Mg₂ZnSeS₂ (space group No. 36), zinc vacancy, growth conditions most conducive to defect formation
functional: r2SCAN with HSE06 band edges
ΔH_f (E_F = E_VBM + E_g/2): 1.90 eV

In3AlSb4 (space group P-43m), Al 2p3/2 core level
functional: HSE06 hybrid DFT
binding energy with respect to the top of the valence band: 73.16 eV

Sr₂Al₇Si (space group No. 115)
functional: r2SCAN meta-GGA
absorption cross section per unit volume of a small sphere in water from 400 to 700 nm: 9.2 μm²/μm³
absorption cross section per unit volume of a small sphere in water from 700 to 1350 nm: 4.2 μm²/μm³

Ba₂AuGa₇ (space group No. 115)
functional: r2SCAN meta-GGA
bare intraband plasma frequency ħω_p: 4.44 eV
smallest principal value of unscreened ħω_p: 2.89 eV
lowest-energy plasmon: 11.81 eV
plasmonic quality factor −ε_1/ε_2 at 633 nm: 0.12
total solar absorptance of an opaque surface: 38 %
visible light transmittance of a 10 nm film: 20 %

AuPbAs (space group No. 156), with the lattice vectors of AuSnAs
functional: r2SCAN meta-GGA
lowest optical-branch frequency at the BZ center (negative for an imaginary mode): 85.85 1/cm

Sr₃Ga₃Ge₂TaO₁₄ (space group No. 150)
functional: r2SCAN meta-GGA
pressure coefficient of the highest-frequency mode: 4.8 cm-1/GPa
Gruneisen parameter of the highest phonon mode: 0.59
minimum mode Grüneisen parameter for frequencies at or above 50 cm-1: -1.3
bulk modulus (K): 101 GPa

Pb₂Bi₂Te₅ (space group No. 164)
functional: r2SCAN+rVV10
D_calc: 7.70 g/cm3
ΔE vs. competing phases: 68 meV per atom
atomization energy per atom: 2.95 eV per atom
DOS at E_F: 0.07 per eV per atom
lab value: Pb2Bi2Te5 (Pb2Bi2Se5 type, P-3m1): density = 8.1 g/cm³ (film, from lattice parameters, electron diffraction)

LaAl₄ (space group No. 71), yttrium atom occupying a lanthanum lattice site, 1-in-5 replacement
functional: PET-OMAD-S (machine-learned potential)
substitution energy: 0.1 eV

Ti₈TaBi₂ (space group No. 12)
functional: r2SCAN meta-GGA
elastic stiffness C11: 195 GPa
elastic stiffness C12: 76.3 GPa
elastic stiffness C13: 47.7 GPa
elastic stiffness C22: 206 GPa
elastic stiffness C23: 79.7 GPa
elastic stiffness C33: 201 GPa

Ag₂NiInF₈ (space group No. 10)
functional: r2SCAN+U
volume magnetization μ_0M: 0.068 T
electron spin polarisation at ε_F: 100 %

TiWO₄(111) surface (space group No. 65), outermost layer 2 O, subsurface TiW, from the bulk band edges
functional: HSE06 hybrid DFT
surface IP: 4.7 eV

Yb₇Ni₄InGe₁₂ (space group No. 83)
functional: r2SCAN meta-GGA
Im(ε) at 633 nm: 22

Ba3Pd2Sn4 (space group C2/m)
functional: r2SCAN meta-GGA
bare intraband plasma frequency ħω_p: 2.93 eV
smallest principal value of unscreened ħω_p: 0.99 eV
lowest-energy plasmon: 10.49 eV
total solar absorptance of an opaque surface: 53 %
visible light transmittance of a 10 nm film: 44 %
hyperbolic spectral bandwidth Δ(ħω): 0.14 eV

Hg₂OCl (space group No. 2), indium atom occupying a mercury lattice site (2-fold site), 1-in-16 replacement
functional: DFT (PBEsol)
substitution energy: -0.7 eV

In3Ga2P3Sb2 (space group R3m), +2% uniaxial strain along [1-100]
functional: r2SCAN meta-GGA
lowest optical-branch frequency at the BZ center (negative for an imaginary mode): 27.34 1/cm

ordered Sr₀.₅Ca₀.₅S (space group No. 166), +2% (10-10) biaxial strain
functional: SCAN+rVV10
theoretical direct gap E_g,dir: 3.419 eV